1. orthorhombic Pd5Mg6As (space group Immm): r2SCAN 4d-projected local density of states at the Fermi level per eV per palladium atom 0.16, 4s-projected local density of states at the Fermi level per eV per arsenic atom 0.029, 4p-projected local density of states at the Fermi level per eV per arsenic atom 0.42
2. Pd5Pt2Zn (space group Pbam): r2SCAN volume 14.8 A^3/atom
3. monoclinic Ta2Rb3AsS11 (space group Cc): vdW-DF3-opt2 calculated minimum vertical gap between the valence and conduction bands 1.82 eV; vs measured: optical gap = 2.21 eV (powder, electronic absorption spectroscopy)
4. monoclinic potassium phosphinate (KH2PO2) (space group C2/c), (001) surface plane, terminated by H over O: r2SCAN γ_surf 0.15 J m-2
5. InxGa1−xAs (x = 0.5)/In0.25Al0.75As0.375P0.625 interface on a (001) In0.25Ga0.75As substrate: HSE06 + spin-orbit coupling barrier height for holes going from In0.5Ga0.5As to In0.25Al0.75As0.375P0.625 0.640 eV, calculated band gap Eg of In0.5Ga0.5As 0.731 eV, calculated band gap Eg of In0.25Al0.75As0.375P0.625 1.808 eV
6. orthorhombic NH4CdPO4·H2O (space group Pnma): r2SCAN+rVV10 electron effective mass along the b axis 0.47 m_e, electron m* (∥ c) 0.49 m_e, effective electron mass in the a direction 0.56 m_e
7. tetragonal InPd7Ge2 (space group I4/mmm): r2SCAN enthalpy of formation -0.51 eV atom⁻¹
8. orthorhombic Au3PdCa4 (space group Pmm2): r2SCAN unscreened Drude plasma frequency ħω_p 4.05 eV, minimum unscreened plasma energy over polarizations 3.30 eV, energy of the lowest plasmon mode 8.34 eV, −Re(ε)/Im(ε) at a wavelength of 633 nm 0.36, solar absorptance of an opaque sample 42 %, visible light transmittance of a 10 nm film 40 %